formula; space group; method; result
tetragonal GaPt6La2B; I4mm; r²SCAN; worst-axis ρ_0λ 32.2 ×10⁻¹⁶ Ω m²
monoclinic Pt2IrRh4Ni2; C2/m; r²SCAN; "worst-axis ρ_0λ 9.00 ×10⁻¹⁶ Ω m²; spin polarisation of the current -21 %"